Calculated properties

r²SCAN run on hexagonal URhAl (space group P-62m) finished: electrons per atom (filled shells, Al 3p) = 1.9, band centre from the Fermi level (filled shells, Al 3p) = -2.81 eV
r²SCAN run on orthorhombic ErScNi(001) slab (space group Pnma), without spin polarization finished: work function = 2.71 eV
MACE-MPA-0 (machine-learned potential) run on monoclinic InAl3N2As2 (space group Cm), using the GaAl3N2As2 cell parameters (remark: doubtful: it relaxed to a cell whose proportions differ from the given one's by over 8%; without LO-TO splitting) finished: highest zone-center phonon frequency = 548 cm-1
r²SCAN run on tetragonal Na3Hg2 (space group P42/mnm) (remark: metallic, and in good metals electrons carry most of the heat) finished: bulk over shear modulus = 2.15, longitudinal sound speed = 2.31 km/s, transverse sound speed = 1.24 km/s, mean sound speed = 1.38 km/s, Debye temperature = 136 K, minimum lattice thermal conductivity = 0.29 W/(m K)
r²SCAN run on rhombohedral LaPdPtAl (space group R3m) finished: wavelength (dip in reflectance) = 520 nm, reflectance (dip in reflectance) = 38 %
HSE run on RbAlAsH (space group R3m) finished: calculated band gap = 2.93 eV
DFT-LDA run on trigonal CoNiCuGa2 (space group P3m1) finished: formation energy = -0.15 eV/atom
GGA-PBEsol run on tetragonal Hf2Pt2InSb (space group P-4m2) finished: bulk modulus = 150 GPa
r²SCAN run on tetragonal Ba3SrB24 (space group P4/mmm) finished: shear modulus = 134 GPa, Young's modulus = 310 GPa, Poisson ratio = 0.16, density = 4.11 g/cm³, hydrostatic bulk modulus = 151 GPa, universal anisotropy index = 0.44
r²SCAN run on CrPtGa (space group Cm) finished: log moment slope with log volume = 0.74, hydrostatic bulk modulus = 146 GPa
r²SCAN run on orthorhombic MnZnB (space group Cmcm) finished: mean Bader charge (Mn) = 0.73 e, mean Bader charge (Zn) = -0.02 e, mean Bader charge (B) = -0.72 e
HSE run on monoclinic K2NiZr2F12·6H2O (space group P21/c) finished: calculated least direct gap = 6.57 eV
r²SCAN run on hexagonal PbTaSe2 (space group P-6m2) finished: mean Bader charge (Pb) = 0.43 e, mean Bader charge (Ta) = 1.51 e, mean Bader charge (Se) = -0.97 e
r²SCAN run on Zn2SiO4 (space group I-42m), at 600 K finished: lattice thermal conductivity within one 100 nm grain (a) = 4.7 W/(m K), lattice thermal conductivity within one 100 nm grain (b) = 4.7 W/(m K), lattice thermal conductivity within one 100 nm grain (c) = 6.1 W/(m K)
r2SCAN+rVV10 run on orthorhombic Ca3SbTe (space group Cmce) finished: mean Bader basin volume (Ca) = 16.3 Å³, mean Bader basin volume (Sb) = 56.0 Å³, mean Bader basin volume (Te) = 47.9 Å³
r²SCAN run on cubic CaCu4Au (space group F-43m) finished: formation energy = -0.21 eV/atom
r²SCAN run on rhombohedral Ca3Ta3MoN8 (space group R-3m) finished: field gradient Vzz (Ca) = -3.17 ×10²¹ V/m², field gradient's asymmetry (Ca) = 0.39, quadrupole coupling size (Ca) = 3.13 MHz, highest NQR line (Ca) = 0.660 MHz, field gradient Vzz (Ta) = 10.4 ×10²¹ V/m², field gradient's asymmetry (Ta) = 0.57
r2SCAN+U run on Na5CoO2(CO3) (space group P2) finished: energy above hull = 37 meV/atom, density = 2.46 g/cm³
r²SCAN run on monoclinic Ra2BiAmO6 (space group C2/m) finished: cohesive energy = 4.95 eV/atom, density = 9.60 g/cm³, formation energy with spin-orbit coupling = -2.497 eV/atom
r²SCAN run on tetragonal Ti2Fe2Co2InGa (space group P-4m2) finished: Neel temperature = 709 K, mean field temperature = 854 K, Curie Weiss temperature = -71 K, magnon bandwidth = 635 meV, fastest magnon speed = 100 km/s
r²SCAN run on Li2NbO3 (space group Immm) (remark: has imaginary modes) finished: most imaginary phonon frequency = -292 cm-1
r²SCAN run on Ca3Si2O7 (space group P21/c), at 600 K finished: frequency below which heat is carried (50%) = 66 cm-1, frequency below which heat is carried (90%) = 440 cm-1
SevenNet-0 (machine-learned potential) run on hexagonal La2GaAl2Ge (space group P-6m2), (0001) biaxial strain, ε = +1% finished: volume = 24.4 Å³/atom
DFT-LDA run on MnIr3 (space group P4/mmm), +2.25% biaxial strain in the (110) plane, other dimensions held (remark: not the ground state) finished: net magnetic moment = 0.00 μB/atom